Computed values

Formula  Space group  Method  Result
Nb₂NiTi  P4mm, tetragonal  PBEsol  unit cell volume 61.87 Å³; number of formula units Z 1
AsIn₄N₃  P3m1, trigonal  r²SCAN+D3(BJ)  unit cell volume 144.4 Å³; number of formula units Z 1; volume per atom 18.05 Å³
CoSiZr  Pnma, orthorhombic  PBEsol  unit cell volume 172.6 Å³; number of atoms in the cell 12; volume per atom 14.39 Å³
D8₈ Mn₅Si₃  -  RPBE  unit cell volume (Z = 2) 203.5 Å³
Al₈BeO₁₆Zn₃  P6₃mc, hexagonal  r2SCAN  unit cell volume (Z = 2) 509.6 Å³
AgMoSi₂  C2/m, monoclinic  r2SCAN  unit cell volume 471.4 Å³; number of atoms in the cell 32; volume per atom 14.73 Å³
NbS2  P42/mnm  PET-OMAD-S (machine-learned potential)  unit cell volume (Z = 2) 117.6 Å³
Au₃Ni₁₆PdV₄  P4̄3m, cubic  PET-OMat-S (machine-learned potential)  unit cell volume 292.0 Å³; number of formula units Z 1; volume per atom 12.17 Å³
BiCl₂InS₂  P2₁/m, monoclinic  optB86b-vdW  unit cell volume 305.0 Å³; number of atoms in the cell 12; volume per atom 25.42 Å³
Hf3GaC2  P-3m1  r2SCAN  unit cell volume (6 atoms) 89.70 Å³
B₂Be₂Nb₃  Immm, orthorhombic  r2SCAN  unit cell volume (14 atoms) 158.3 Å³
GeSe₆SiSn  C2, monoclinic  PET-MAD-S 1.6+D3(BJ) (machine-learned potential)  unit cell volume (Z = 4) 985.6 Å³
W2GaC  R3m  PBEsol  unit cell volume (hexagonal axes) 155.4 Å³; number of atoms in the cell 12
Lu2HfO4Se  R-3m  r2SCAN  unit cell volume (hexagonal axes, Z = 3) 337.7 Å³; volume per atom 14.07 Å³
Fe₂Mo₂O₉  I4/m, tetragonal  r²SCAN+U  unit cell volume (Z = 2) 566.3 Å³
Ga₂SeY₂  C2/m, monoclinic  PBEsol  unit cell volume 214.3 Å³; number of atoms in the cell 10